{"compound": "monoclinic PtAuTeO₆", "space_group": "C2/c", "method": "r²SCAN shifted to the HSE06 gap", "threshold energy for direct absorption of 10 per micrometer [eV]": 1.91, "direct optical absorption coefficient α at λ = 589 nm [per μm]": 57, "maximum theoretical PV efficiency for a 0.5-micrometer-thick absorber (direct absorption only) [%]": 24.4}